Calculated properties

1. Sr3Te4O11 in P-1, triclinic, electron carriers: HSE06 with spin–orbit coupling thermoelectric power at 300 K and a carrier density of 1e+18 cm⁻³ -610 μV K⁻¹, thermoelectric power at 300 K and a carrier density of 1e+19 cm⁻³ -412 μV K⁻¹, thermoelectric power at 300 K and a carrier density of 1e+20 cm⁻³ -217 μV K⁻¹, thermoelectric power at 300 K and a carrier density of 1e+21 cm⁻³ -42 μV K⁻¹
2. ThCu2 in P6/mmm, hexagonal: PBEsol with spin–orbit coupling electron–phonon coupling constant λ 0.50, partial λ of the lowest three phonon branches relative to λ_tot 68 %, critical temperature for superconductivity 0.68 K, superconducting critical temperature Tc (anisotropic calculation) 0.70 K, McMillan Tc 0.80 K, Allen–Dynes Tc 0.82 K
3. Y6C4Te in Cmcm, orthorhombic: DFT (r2SCAN) imaginary part of the interband dielectric function at 3 eV 7.7, imaginary part of the interband dielectric function at 5 eV 6.6
4. Li3Te in Pm-3m, cubic, in the Ag3Te lattice: optB86b-vdW (remark: doubtful) average Fermi velocity 7.102 10⁵ m/s
5. NbAg4 in I4/m, tetragonal: PET-OMat-S (machine-learned potential) isotropic shear modulus μ (Hill approximation) 27.13 GPa, E_VRH 75.27 GPa, second-order elastic constant C11 132.1 GPa, second-order elastic constant C12 90.12 GPa, second-order elastic constant C13 107.1 GPa, second-order elastic constant C33 133.7 GPa
6. stillwellite-type strontium boroarsenate: DFT (r2SCAN) B/G ratio 1.74, longitudinal elastic wave velocity (vl) 6.21 km s⁻¹, transverse sound velocity 3.55 km s⁻¹, average sound velocity 3.94 km s⁻¹, T_Debye 506 K, minimal lattice thermal conductivity (k_min) 1.4 W/(m·K)
7. clinopyroxene CaCoGe2O6, 600 K: r²SCAN+U force from third-order IFCs as % of that from second-order IFCs at classical thermal displacements 22, percent 4-phonon contribution to τ⁻¹ of heat-carrying phonons 13, Wigner coherence term as a percentage of total κL 25
8. Ba2LaCu4O8 in Cmmm: DFT (r2SCAN) average Bader charge of Ba 1.57 e, average Bader charge of La 2.11 e, average Bader charge of Cu 1.10 e, average Bader charge of O -1.21 e
9. Ta3W2Mo2P7 in P3m1, trigonal, Ti-for-W substitution (Ti_W) (site 1 of 2), site fraction 1/6: DFT-PBEsol substitutional energy -1.76 eV
10. Mg2CoO4 in Fd-3m: r²SCAN+U shifted to the HSE06 gap absorption coefficient at 589 nm from direct transitions 0.00 per μm, ideal solar conversion efficiency of a 0.5 micron thick PV cell without phonon-assisted absorption 7.6 %
11. Ta3IrAl2C in Fd-3m, cubic: DFT (r2SCAN) average volume per atom 14.3 A^3/atom
12. Ca2AuZn3 in R-3m, rhombohedral: PET-MAD-S 1.6 (machine-learned potential) isotropic shear modulus μ (Hill approximation) 28.68 GPa, E_VRH 73.97 GPa, second-order elastic constant C11 95.54 GPa, second-order elastic constant C12 41.34 GPa, second-order elastic constant C13 38.13 GPa, second-order elastic constant C33 101.0 GPa
13. La2InSb4 in P-4m2: r²SCAN+rVV10 In 5p electron count per atom (filled states) 1.9, Sb 5s electron count per atom (filled states) 1.6, centre of gravity of the occupied Sb 5s states with respect to the Fermi energy -9.46 eV, Sb 5p electron count per atom (filled states) 3.4, centre of gravity of the occupied Sb 5p states with respect to the Fermi energy -2.76 eV
14. Ga2Al4N3As3 in Cm, monoclinic, +1.6% [100] uniaxial strain, lateral dimensions fixed: DFT-PBEsol frequency of the lowest Γ-point optical mode (negative values denote imaginary frequencies) 44.08 cm-1
15. SrYMg4Pt2 in Amm2, -1% uniaxial strain along [100]: hybrid DFT (HSE06) average volume per atom 23.1 A^3/atom
16. MnSnS4 in P2/m, monoclinic: r²SCAN+rVV10 calculated hydrostatic deformation potential of the lowest direct gap (dE/d ln V) 3.10 eV, log-log slope of magnetic moment versus volume 0.23, bulk modulus of elasticity 26.8 GPa